Calculated properties

r2SCAN run on PbGeAs2 (I-42d) finished: unit cell volume = 424.3 Å³, number of atoms in the cell = 16